{"compound": "LiCl (100)/BeSe (100) stack", "method": "r2SCAN+rVV10", "work of separation per unit area [J/m2]": 0.602, "shortest nearest-neighbor distance across the interface [angstrom]": 2.12, "interface dipole Δ [eV]": -1.86}
{"compound": "Fm-3m Ir(111) on I-42d AgAlSe2(101)", "method": "r2SCAN+rVV10", "remark": "this method failed a lab check: work of separation", "work of separation per unit area [J/m2]": 1.56}
{"compound": "Sr (0001)/cubic CdSe (110) stack", "method": "r2SCAN+rVV10", "remark": "this method failed a lab check: work of separation", "work of separation per unit area [J/m2]": 1.53}
{"compound": "Cr (100)/SrPo (100) stack", "method": "r2SCAN+rVV10", "remark": "this method failed a lab check: work of separation", "work of separation per unit area [J/m2]": 0.91}
{"compound": "P-3m1 PtSe2(0001) on P21/c As2S3(010)", "method": "r2SCAN+rVV10", "remark": "this method failed a lab check: work of separation", "work of separation per unit area [J/m2]": 0.26}
{"compound": "Sb2S3 (100)/BiOBr (001) stack", "method": "r2SCAN+rVV10", "work of separation per unit area [J/m2]": 0.205, "shortest nearest-neighbor distance across the interface [angstrom]": 3.48, "interface dipole Δ [eV]": -0.101}
{"compound": "Ba3W2O9 (11-23)/NaMgF3 (001) stack", "method": "r2SCAN+rVV10", "work of separation per unit area [J/m2]": 0.77, "shortest nearest-neighbor distance across the interface [angstrom]": 2.08, "interface dipole Δ [eV]": -0.48}
{"compound": "Fddd Sc2S3(001) on I-42d CuAlTe2(110)", "method": "r2SCAN+rVV10", "work of separation per unit area [J/m2]": 0.34, "shortest nearest-neighbor distance across the interface [angstrom]": 2.28, "interface dipole Δ [eV]": -0.49}
{"compound": "Sr2Ge (100)/cubic ZnS (110) stack, fit 2", "method": "r2SCAN+rVV10", "work of separation per unit area [J/m2]": 1.10, "shortest nearest-neighbor distance across the interface [angstrom]": 2.31, "interface dipole Δ [eV]": -2.39}
{"compound": "SiS2 (010)/BiOCl (001) stack", "method": "r2SCAN+rVV10", "work of separation per unit area [J/m2]": 0.304, "shortest nearest-neighbor distance across the interface [angstrom]": 3.55, "interface dipole Δ [eV]": -0.352}
{"compound": "Pt3Si (110)/Si2N2O (110) stack", "method": "r2SCAN+rVV10", "remark": "this method failed a lab check: work of separation", "work of separation per unit area [J/m2]": 2.21}
{"compound": "Pm-3m Fe4N(110) on Pnma GeSe(001)", "method": "r2SCAN+rVV10", "remark": "this method failed a lab check: work of separation", "work of separation per unit area [J/m2]": 1.95}
{"compound": "Fm-3m SrTe(100) on I-42d CuInS2(110)", "method": "r2SCAN+rVV10", "work of separation per unit area [J/m2]": 0.478, "shortest nearest-neighbor distance across the interface [angstrom]": 2.77, "interface dipole Δ [eV]": -1.44}
{"compound": "P63/mmc Nb2AlC(10-10) on I41/a NbO2(100)", "method": "r2SCAN+rVV10", "remark": "this method failed a lab check: work of separation", "work of separation per unit area [J/m2]": 1.42}
{"compound": "Mg (10-10)/Ba4Ta2O9 (0001) stack", "method": "r2SCAN+rVV10", "remark": "this method failed a lab check: work of separation", "work of separation per unit area [J/m2]": 0.238}
{"compound": "As2S3 (010)/NaHF2 (01-12) stack", "method": "r2SCAN+rVV10", "work of separation per unit area [J/m2]": 0.20, "shortest nearest-neighbor distance across the interface [angstrom]": 2.97, "interface dipole Δ [eV]": 0.10}